Simulation summary

| crystal | space group | method | Re(ε) at 633 nm | dielectric loss factor ε″ at 633 nm wavelength |
|---|---|---|---|---|
| Dy2Ni2Sn | P4/mbm, tetragonal | r2SCAN | -2.8 | 19 |
| Ge4Rh4Y3 | Immm, orthorhombic | r2SCAN | -0.77 | 18 |
| PtRh3Sn4 | Pm, monoclinic | r2SCAN | -2.7 | 19 |
| GaNi2Zr2 | Immm, orthorhombic | r2SCAN | -3.8 | 18 |
| FeN2Ti4 | Cmcm, orthorhombic | r2SCAN | 2.4 | 25 |
| NbPTi2 | Pnma, orthorhombic | r2SCAN | 2.4 | 26 |
| GaLaRu | Pnma, orthorhombic | r2SCAN | 3.9 | 20 |
| GeLaPd | P-6m2, hexagonal | r2SCAN | -0.56 | 11 |